[r2SCAN+U] Ca2CoSi2O7 in No. 113: cell volume V = 307.0 Å³, number of atoms in the cell = 24
[r2SCAN+D3(BJ)+SOC] FrK3Br4 in Cmmm: unit cell volume (16 atoms) = 625.7 Å³, volume per atom = 39.11 Å³